With DFT (PBE), we obtain for tetragonal Rh3Te [P4/nmm, No. 129] a unit cell volume (8 atoms) of 157.5 Å³.